Formula; Space group; Case; Functional; Median mean free path Λ of thermal energy carriers [nm]; Median group velocity of heat-carrying phonons [km/s]; Median τ of heat-carrying phonons [ps]
monoclinic As4Ba2CaIn2; C2/m; at T = 600 K; r²SCAN+rVV10; 12; 1.9; 5.4
SrCaO2; P4/mmm; at 300 K; r2SCAN; 30; 3.7; 7.6
Ga2Te2Se; Cc; at 600 K; r²SCAN+rVV10; 24; 1.6; 14
orthorhombic AlSbSr2Te5; Cmc2_1; at T = 300 K; r²SCAN+rVV10; 11; 1.4; 7.6
TiOBr; Pmmn; at 600 K; r²SCAN+U+rVV10; 7.0; 2.9; 2.9
KLiTe; P4/nmm; at 300 K; r²SCAN+rVV10; 20; 1.7; 12
orthorhombic CuLaO3; Pbcm; at T = 600 K; r2SCAN; 36; 2.7; 9.1
cubic Co2PtS4; Fd-3m; at T = 600 K; r2SCAN; 38; 2.4; 13